First-principles data

Ca5Cu6O12 (P2/c)
functional: r2SCAN
formation energy: -1.84 eV per atom

tetragonal GaHg$_2$CuTe$_4$ (I-42m, tetragonal), neutral Hg vacancy defect (Vac$_{\mathrm{Hg}}$), Hg-rich
functional: r2SCAN+rVV10
unrelaxed formation energy: 1.30 eV
change of net moment: 0.0 μB

trigonal PbLa$_2$At$_2$ (P-3m1, trigonal)
functional: HSE06
theoretical band gap: 0.45 eV

tetragonal AgCaSbO$_4$ (I-4, tetragonal)
functional: PBEsol
hole mass (harmonic mean over directions): 5.641 m_e
shear modulus (Hill average): 3.62 GPa
Young's modulus (Hill average): 10.53 GPa
elastic constant C11: 57.76 GPa
elastic constant C12: 46.80 GPa

tetragonal MgRbBrCl$_2$ (P4/mmm, tetragonal)
functional: r2SCAN+rVV10
formation energy: -2.14 eV per atom

orthorhombic Co$_2$CuSrF$_8$ (Cmmm, orthorhombic), (010) surface, 3.6 Å film
functional: PBEsol
net magnetic moment: 0.58 μB per atom

monoclinic Mo$_6$WTa$_2$ (C2/m, monoclinic)
functional: r2SCAN
reflectance (450 nm): 59 %
reflectance (550 nm): 58 %
reflectance (633 nm): 60 %
reflectance (650 nm): 61 %

tetragonal TiWSi$_4$ (P4/nmm, tetragonal)
functional: PBEsol
lowest optical phonon at the zone centre (negative if imaginary): 100.8 cm⁻¹
resistivity from phonons at 300 K (in the basal plane): 26.27 μΩ cm
resistivity from phonons at 300 K (along c): 73.26 μΩ cm
electron-phonon coupling constant λ: 0.650
electrons' mean free path at 300 K: 9.024 nm